compound; symmetry; case; functional; electronic permittivity, as AMSET was given it
In4SnTe4; I-4; temperature: 600, bands: hse06, carriers: electrons, doping: 19; perturbation theory (r²SCAN); 10.3
La3CuSiSe7; P63; -; perturbation theory (r²SCAN); 7.6
KSnSb; P63mc; -; perturbation theory (r²SCAN); 9.9
MgSb2; I4122; temperature: 300, bands: hse06, carriers: electrons, doping: 19; perturbation theory (r²SCAN); 13.8
Sr3ThSe7; Imm2; -; perturbation theory (r²SCAN); 6.1
ZnSiSb2; I-42d; temperature: 600, bands: hse06, carriers: holes, doping: 19; perturbation theory (r²SCAN); 14.2
CdInSbTe; Pca21; temperature: 600, bands: hse06, carriers: holes, doping: 19; perturbation theory (r²SCAN); 10.0
BaCdSe2; Pnma; -; perturbation theory (r²SCAN); 6.2
AgZnGaTe3; C2221; temperature: 600, bands: hse06, carriers: holes, doping: 19; perturbation theory (r²SCAN); 9.3
SrZnPF; P4/nmm; -; perturbation theory (r²SCAN); 6.2
dipotassium tritelluride (K2Te3); Pnma; temperature: 600, bands: hse06, carriers: electrons, doping: 19; perturbation theory (r²SCAN); 8.6
kesterite Cu2ZnSiTe4; -; temperature: 600, bands: hse06, carriers: electrons, doping: 19; perturbation theory (r²SCAN); 11.0